According to r²SCAN, Zr$_{5}$B$_{2}$Te (space group I4/mcm) has an EFG V$_{zz}$ (B) of 0.68 ×10²¹ V/m², an asymmetry parameter η of the B EFG tensor of 0.23, a B quadrupolar coupling magnitude of 0.671 MHz, a B NQR frequency ν$_{NQR}$ (highest line) of 0.338 MHz, an EFG V$_{zz}$ (Te) of 10.6 ×10²¹ V/m² and an asymmetry parameter η of the Te EFG tensor of 0.00.

At the r2SCAN+rVV10 level, NH$_{4}$Al(CO$_{3}$)(OH)$_{2}$ (space group Pnma) shows a root-mean-square displacement of oxygen atoms along a at 298 K of 0.094 Å, a √⟨u_b²⟩ of O at 298 K of 0.140 Å and an rms thermal displacement of O atoms parallel to c at 298 K of 0.093 Å.

At the r2SCAN with HSE06 band edges level, B on C's site in 8H-SiC (space group P63mc) (site 2b at 1/3 2/3 0.22, in the growth that favours it most) shows a formation energy E$_{f}$ of the defect with charge +1 for a Fermi level at the top of the valence band of 1.66 eV, a formation energy E$_{f}$ of the defect with charge 0 for a Fermi level at the top of the valence band of 2.04 eV and a formation energy E$_{f}$ of the defect with charge -1 for a Fermi level at the top of the valence band of 2.94 eV.

According to GGA-PBEsol, ordered InSb$_{0.5}$As$_{0.5}$ (space group P4/mmm) ((3,3) superlattice) has a DOS within ~0.4 eV of E$_{F}$ of 0.512 states/eV per atom.